crystal, space group, theory, result
tetragonal Hf2TaRu5B2, No. 127, r²SCAN, energy above hull 0.0 meV/atom; cohesive energy 7.20 eV/atom; states at Fermi level 0.30 per eV per atom; unenhanced Sommerfeld coefficient 7.0 mJ/(mol K²); density 12.95 g/cm³; formation energy with spin-orbit coupling -0.752 eV/atom
orthorhombic La2Rh2Ge3, No. 63, r²SCAN, energy above hull 108 meV/atom; cohesive energy 5.21 eV/atom; states at Fermi level 0.53 per eV per atom; unenhanced Sommerfeld coefficient 8.68 mJ/(mol K²); density 8.10 g/cm³
monoclinic Sr6RhRu2O12, No. 12, r²SCAN, energy above hull 0.0 meV/atom; cohesive energy 5.32 eV/atom; states at Fermi level 0.08 per eV per atom; unenhanced Sommerfeld coefficient 4.0 mJ/(mol K²); density 5.90 g/cm³
monoclinic CaLa3Ir, No. 5, r²SCAN, energy above hull 29 meV/atom; cohesive energy 4.60 eV/atom; states at Fermi level 0.96 per eV per atom; unenhanced Sommerfeld coefficient 11.35 mJ/(mol K²); density 6.17 g/cm³; formation energy with spin-orbit coupling -0.389 eV/atom
orthorhombic DyMnSn2, No. 55, r²SCAN, energy above hull 0.0 meV/atom; states at Fermi level 0.48 per eV per atom; unenhanced Sommerfeld coefficient 4.48 mJ/(mol K²); density 8.22 g/cm³; net moment without 4f moments 3.74 μB per formula unit; formation energy with spin-orbit coupling -0.495 eV/atom
Zr3Cu2Al, P4/mmm, r²SCAN, energy above hull 69 meV/atom; cohesive energy 4.98 eV/atom; states at Fermi level 0.62 per eV per atom; unenhanced Sommerfeld coefficient 8.76 mJ/(mol K²); density 6.61 g/cm³
orthorhombic SrIrZn, No. 74, r²SCAN, energy above hull 76 meV/atom; cohesive energy 3.76 eV/atom; states at Fermi level 0.56 per eV per atom; unenhanced Sommerfeld coefficient 3.93 mJ/(mol K²); density 9.81 g/cm³; formation energy with spin-orbit coupling -0.288 eV/atom
Sc4CuZnGa2, R-3m, r²SCAN, energy above hull 7 meV/atom; cohesive energy 3.92 eV/atom; states at Fermi level 0.66 per eV per atom; unenhanced Sommerfeld coefficient 12.40 mJ/(mol K²); density 5.12 g/cm³
orthorhombic ScPdAl3, No. 62, r²SCAN, energy above hull 86 meV/atom; cohesive energy 4.41 eV/atom; states at Fermi level 0.44 per eV per atom; unenhanced Sommerfeld coefficient 5.20 mJ/(mol K²); density 4.39 g/cm³
monoclinic Fe2As3Se, No. 6, r²SCAN, energy above hull 31 meV/atom; cohesive energy 3.59 eV/atom; states at Fermi level 0.20 per eV per atom; unenhanced Sommerfeld coefficient 2.76 mJ/(mol K²); density 7.31 g/cm³
trigonal RbCaMn2Cl8, No. 147, r²SCAN+U+rVV10, energy above hull 128 meV/atom; states at Fermi level 0.66 per eV per atom; unenhanced Sommerfeld coefficient 18.6 mJ/(mol K²); density 2.61 g/cm³
monoclinic Ba3Sr2Ga2, No. 12, r²SCAN, energy above hull 53 meV/atom; cohesive energy 2.44 eV/atom; states at Fermi level 0.74 per eV per atom; unenhanced Sommerfeld coefficient 12.18 mJ/(mol K²); density 3.85 g/cm³
orthorhombic ScZn3, No. 62, r²SCAN, energy above hull 0.0 meV/atom; cohesive energy 2.47 eV/atom; states at Fermi level 0.43 per eV per atom; unenhanced Sommerfeld coefficient 4.04 mJ/(mol K²); density 6.18 g/cm³
hexagonal Sr3Al4Sn2, No. 189, r²SCAN, energy above hull 104 meV/atom; cohesive energy 3.31 eV/atom; states at Fermi level 0.38 per eV per atom; unenhanced Sommerfeld coefficient 8.10 mJ/(mol K²); density 4.22 g/cm³; formation energy with spin-orbit coupling -0.395 eV/atom
orthorhombic Y6ZnTe2, No. 62, r²SCAN+rVV10, energy above hull 0.0 meV/atom; cohesive energy 4.45 eV/atom; states at Fermi level 0.57 per eV per atom; unenhanced Sommerfeld coefficient 12.06 mJ/(mol K²); density 5.54 g/cm³; formation energy with spin-orbit coupling -0.809 eV/atom
orthorhombic Sc3Mo, No. 62, r²SCAN, energy above hull 122 meV/atom; cohesive energy 4.31 eV/atom; states at Fermi level 0.68 per eV per atom; unenhanced Sommerfeld coefficient 6.36 mJ/(mol K²); density 4.33 g/cm³